Task: estimate the r2SCAN result for monoclinic Ce5NpN6 in C2/m.
Answer: E_above_hull 0.0 meV atom⁻¹, cohesive energy per atom 6.10 eV per atom, electronic density of states at the Fermi level N(EF) 0.79 per eV per atom, bare Sommerfeld coefficient 22.4 mJ/(mol K²), mass per unit volume 8.75 g/cm³ and heat of formation with spin-orbit effects included -1.686 eV per atom